Calculated properties

When CsPbFe2Br8 [Cm] is calculated with r²SCAN+U+rVV10 shifted to the HSE06 gap, the RI at 589 nm (23° from the c axis) is 1.93, the real part of the refractive index at 589 nm with the electric field 16° off the b axis is 2.03 and the index of refraction at 589 nm along a principal axis tilted 35° from a is 2.07.
When Rb2RuO4 [Pnma] is calculated with r²SCAN shifted to the HSE06 gap, the refractive index n_a at 589 nm is 1.94, the refractive index along the b axis at 589 nm is 1.92 and the n (E ∥ c, λ = 589 nm) is 1.89.
We ran r²SCAN+U shifted to the HSE06 gap on LaMgMnSnO6 [Pc, #7] and found that its RI at 589 nm (56° from the c axis) is 2.00, its refractive index along the b axis at 589 nm is 2.14 and its index of refraction at 589 nm along a principal axis tilted 24° from a is 2.15.
When C7H7BrO2 [P21, #4] is calculated with r²SCAN+rVV10 shifted to the HSE06 gap, the RI at 589 nm (3° from the c axis) is 1.66, the refractive index along the b axis at 589 nm is 1.73 and the n(589 nm) nearly ⊥ bc is 1.78.
When CsBaB3O6 [P321, #150] is calculated with r²SCAN shifted to the HSE06 gap, the real part of the refractive index at 589 nm with the electric field perpendicular to c is 1.65 and the n (E ∥ c, λ = 589 nm) is 1.58.
We ran r²SCAN+rVV10 shifted to the HSE06 gap on C15H30O4 [P1, #1] and found that its real part of the refractive index at 589 nm with the electric field 41° off the b axis is 1.60, its index of refraction at 589 nm along a principal axis tilted 43° from a is 1.60 and its RI at 589 nm (32° from the c axis) is 1.62.
We ran r²SCAN+rVV10 shifted to the HSE06 gap on ordered CdSnAs1.5P0.5 [C2, #5] and found that its RI at 589 nm (12° from the c axis) is 4.28, its refractive index along the b axis at 589 nm is 4.29 and its index of refraction at 589 nm along a principal axis tilted 15° from a is 4.41.
We ran r²SCAN shifted to the HSE06 gap on CsLaCdO3 [P21/m, #11] and found that its index of refraction at 589 nm along a principal axis tilted 33° from a is 1.84, its refractive index along the b axis at 589 nm is 1.91 and its RI at 589 nm (51° from the c axis) is 2.00.
We ran r²SCAN+U shifted to the HSE06 gap on CaMnO3 [Cmcm] and found that its refractive index n_a at 589 nm is 2.56, its refractive index along the b axis at 589 nm is 2.34 and its n (E ∥ c, λ = 589 nm) is 2.62.
We ran r²SCAN+rVV10 shifted to the HSE06 gap on RbNa2PmI6 [R3, #146] and found that its real part of the refractive index at 589 nm with the electric field perpendicular to c is 1.94 and its n (E ∥ c, λ = 589 nm) is 1.95.
We ran r²SCAN+rVV10 shifted to the HSE06 gap on Ag3TcCl7 [Cm, #8] and found that its index of refraction at 589 nm along a principal axis tilted 15° from a is 2.47, its RI at 589 nm (29° from the c axis) is 2.59 and its refractive index along the b axis at 589 nm is 2.75.
When ScAlV2O6 [P1, #1] is calculated with r²SCAN+U shifted to the HSE06 gap, the real part of the refractive index at 589 nm with the electric field 57° off the b axis is 2.17, the index of refraction at 589 nm along a principal axis tilted 5° from a is 2.24 and the RI at 589 nm (46° from the c axis) is 2.30.
We ran r²SCAN shifted to the HSE06 gap on RaIn2O4 [P21/m, #11] and found that its refractive index along the b axis at 589 nm is 1.98, its index of refraction at 589 nm for light polarized perpendicular to the ab-plane is 1.99 and its refractive index n_a at 589 nm is 2.00.
When InAl2CrSe6 [C2/c, #15] is calculated with r²SCAN shifted to the HSE06 gap, the RI at 589 nm (25° from the c axis) is 3.20, the refractive index along the b axis at 589 nm is 3.27 and the index of refraction at 589 nm along a principal axis tilted 14° from a is 3.32.
When TlDyIn2Cl6 [R3, #146] is calculated with r²SCAN+rVV10 shifted to the HSE06 gap, the real part of the refractive index at 589 nm with the electric field perpendicular to c is 2.08 and the n (E ∥ c, λ = 589 nm) is 2.13.
We ran r²SCAN shifted to the HSE06 gap on NaYSi2O6 [P21/c] and found that its RI at 589 nm (6° from the c axis) is 1.62, its refractive index along the b axis at 589 nm is 1.62 and its n(589 nm) nearly ⊥ bc is 1.64.